{"compound": "tetragonal Ba2InBi4", "space_group": "I4/mmm", "method": "r2SCAN+rVV10", "cell volume per atom [Å³ per atom]": 36}